Calculated properties

formula & method & remark & theoretical band gap including tail states [eV] \\
\hline
amorphous MgO-Al$_{2}$O$_{3}$-SiO$_{2}$-TiO$_{2}$ (17.3 mol% SiO$_{2}$, 15.6 mol% Al$_{2}$O$_{3}$ and 11.6 mol% TiO$_{2}$, balance MgO) & hybrid DFT (HSE06) & a learned potential made the glass & 4.896 \\
amorphous Si$_{0.55}$Y$_{0.35}$Ta$_{0.1}$O$_{x}$N$_{y}$ (N/(N+O) = 0.1) & hybrid DFT (HSE06) & a learned potential made the glass & 4.814 \\